Simulation summary

Calculations on AcCoSbO6 (C2) with HSE yield a theoretical minimum direct band gap of 3.13 eV and a theoretical band gap with SOC of 3.12 eV.

With r2SCAN+SOC, we obtain for electrons in YSc5N6 (C2/m) (remark: The undoped crystal's own electrons and holes change the coefficient by 10 μV/K or more up to 10¹⁹ per cm³ at 600 K and up to 10¹⁹ at 900 K, and the second set's often at heavier doping and lower temperature too. Those values hang on the gap, and on giving electrons and holes the same relaxation time. r2SCAN usually makes a gap too narrow. HSE06 gives these bands a gap of 0.94 eV) a S (900 K, doping 1e+18 cm⁻³) of -116 μV/K, a S (900 K, doping 1e+19 cm⁻³) of -220 μV/K, a S (900 K, doping 1e+20 cm⁻³) of -207 μV/K and a S (900 K, doping 1e+21 cm⁻³) of -69 μV/K.

With GGA-PBEsol, we obtain for Rb2KAg3C6 (C2/m) (remark: doubtful) an electron band mass of 0.64 m0.

Calculations on PdPt3Sn8 (Pm-3m) with GGA-PBEsol (remark: doubtful) yield a density of electronic states g(E) within roughly 0.4 eV on either side of the Fermi level of 0.423 states/eV per atom.

With r²SCAN, we obtain for Ba2SrAg (P2_12_12_1) a nearest-neighbour bond length d(Sr–Ag) of 3.28 Å and a nearest-neighbour bond length d(Ba–Ag) of 3.40 Å.

Calculations on YBS3O12 (C2/c) with r²SCAN yield an average partial charge on yttrium by Bader partitioning of 2.45 e, an average partial charge on boron by Bader partitioning of 2.46 e, an average partial charge on sulfur by Bader partitioning of 4.13 e and an average partial charge on oxygen by Bader partitioning of -1.44 e.

Calculations on a PrOBr (001) (P4/nmm)/Cu3TaTe4 (100) (P-43m) stack with r2SCAN+rVV10 with HSE06 band edges (remark: 4f levels left out) yield a VBO (film − the substrate) of -2.75 eV and a CBO (film − the substrate) of 1.00 eV.

With r²SCAN, we obtain for Ca4Cu (C2/m) a calcium 3d density of states at the Fermi energy per eV per calcium atom of 0.62 and a copper 3d density of states at the Fermi energy per eV per copper atom of 0.052.

With r²SCAN, we obtain for MgRh6Ge3P (P-6m2) a ρλ product along the least favorable axis of 21.1 ×10⁻¹⁶ Ω m².

With HSE, we obtain for CuVF6 (I4/mmm) a theoretical band gap of 3.46 eV.

With r²SCAN, we obtain for Ag2Br2F (Pnma) a principal EFG component V_zz at the F site of 10.5 ×10²¹ V/m² and a fluorine electric field gradient (EFG) asymmetry parameter of 0.79.

Calculations on MnFe3 (Imm2) with r²SCAN yield an average volume per atom of 12.8 Å³ per atom.